Be3WN4 [I-42m] | DD-r²SCANH with spin-orbit coupling | Eg^dir − Eg (DD-r2SCANH) 0.16 eV